{"formula": "CoCuO4", "sg": "Cmmm", "xc": "r2SCAN-L", "remark": "doubtful: it includes the strain energy of another functional's geometry", "formation energy [eV/atom]": -0.70}